First-principles data

Q: What does r2SCAN+U give for Mn2Pt2O7 (space group Fd-3m)?
A: The L* value is 48, the colour parameter a* is 6, the color parameter b* is -3 and the CIE 1976 a,b chroma is 7.

Task: estimate the r2SCAN meta-GGA result for PrRhSi2 (space group Cmcm, orthorhombic).
Answer: L* value 73, colour parameter a* -3, color parameter b* 5 and CIE 1976 a,b chroma 5

Q: What does r2SCAN meta-GGA give for Zn3Ga7 (space group C2/m)?
A: The L* value is 97, the colour parameter a* is 0.00, the color parameter b* is 0.00 and the CIE 1976 a,b chroma is 0.00.

Q: What does r2SCAN+rVV10 give for Na2Se4SnZr (space group P2/m, monoclinic)?
A: The L* value is 61, the colour parameter a* is 14, the color parameter b* is 3 and the CIE 1976 a,b chroma is 15.

Q: What does r2SCAN meta-GGA give for Ag3Al2Au8 (space group P2/m, monoclinic)?
A: The L* value is 91, the colour parameter a* is -2, the color parameter b* is 8 and the CIE 1976 a,b chroma is 8.

Task: estimate the r2SCAN meta-GGA result for Ru3AlGe2 (space group Cmmm).
Answer: L* value 70, colour parameter a* 0.00, color parameter b* -9 and CIE 1976 a,b chroma 9

Q: What does r2SCAN+rVV10 give for La4SnTe2Se (space group P2/m)?
A: The L* value is 63, the colour parameter a* is -2, the color parameter b* is 5 and the CIE 1976 a,b chroma is 5.

Task: estimate the r2SCAN meta-GGA result for Ba3CaPt (space group Pm-3m).
Answer: L* value 79, colour parameter a* -3, color parameter b* 38 and CIE 1976 a,b chroma 38

Task: estimate the r2SCAN meta-GGA result for Sr2Pt2Zn (space group C2/c).
Answer: L* value 74, colour parameter a* 0.00, color parameter b* 5 and CIE 1976 a,b chroma 5

Q: What does r2SCAN+rVV10 give for Sr2AgAu3Bi4 (space group P-4m2)?
A: The L* value is 76, the colour parameter a* is 1, the color parameter b* is 1 and the CIE 1976 a,b chroma is 2.

Q: What does r2SCAN meta-GGA give for Yb2S3 (space group R-3c)?
A: The L* value is 41, the colour parameter a* is 0.00, the color parameter b* is -5 and the CIE 1976 a,b chroma is 5.

Q: What does r2SCAN meta-GGA give for Ag8Ca19N7 (space group Fm-3m, cubic)?
A: The L* value is 73, the colour parameter a* is 4, the color parameter b* is 14 and the CIE 1976 a,b chroma is 14.

Task: estimate the r2SCAN meta-GGA result for La6In5Sn (space group Cmmm).
Answer: L* value 81, colour parameter a* 0.00, color parameter b* 2 and CIE 1976 a,b chroma 2

Q: What does r2SCAN meta-GGA give for Al3Ga4Sr (space group P4/mmm, tetragonal)?
A: The L* value is 86, the colour parameter a* is 1, the color parameter b* is 1 and the CIE 1976 a,b chroma is 1.

Task: estimate the r2SCAN meta-GGA result for Hf2N4Ta (space group Fd-3m, cubic).
Answer: L* value 44, colour parameter a* -1, color parameter b* -16 and CIE 1976 a,b chroma 16

Q: What does r2SCAN meta-GGA give for Au3BaPdPt (space group P-6m2, hexagonal)?
A: The L* value is 76, the colour parameter a* is 0.00, the color parameter b* is 1 and the CIE 1976 a,b chroma is 1.

Q: What does r2SCAN meta-GGA give for Cu2In3PtSc3 (space group P-62m, hexagonal)?
A: The L* value is 80, the colour parameter a* is -2, the color parameter b* is 15 and the CIE 1976 a,b chroma is 15.

Task: estimate the r2SCAN meta-GGA result for AgCaMgPd (space group F-43m, cubic).
Answer: L* value 93, colour parameter a* -1, color parameter b* 26 and CIE 1976 a,b chroma 26

Q: What does r2SCAN meta-GGA give for CuMn5S8 (space group F-43m)?
A: The L* value is 63, the colour parameter a* is 5, the color parameter b* is -4 and the CIE 1976 a,b chroma is 6.

Q: What does r2SCAN meta-GGA give for CoInSc2 (space group P4/mmm, tetragonal)?
A: The L* value is 73, the colour parameter a* is 0.00, the color parameter b* is -5 and the CIE 1976 a,b chroma is 5.

Task: estimate the r2SCAN meta-GGA result for MnP-type PdSi (space group Pnma, orthorhombic).
Answer: L* value 75, colour parameter a* 0.00, color parameter b* -2 and CIE 1976 a,b chroma 2

Q: What does r2SCAN meta-GGA give for SmIr2B2 (space group Fddd)?
A: The L* value is 68, the colour parameter a* is 0.00, the color parameter b* is -4 and the CIE 1976 a,b chroma is 4.

Q: What does r2SCAN meta-GGA give for AsBaOZn (space group P-3m1, trigonal)?
A: The L* value is 58, the colour parameter a* is 1, the color parameter b* is -1 and the CIE 1976 a,b chroma is 2.

Q: What does r2SCAN meta-GGA give for B2DyIr2 (space group Fddd, orthorhombic)?
A: The L* value is 67, the colour parameter a* is 0.00, the color parameter b* is -6 and the CIE 1976 a,b chroma is 6.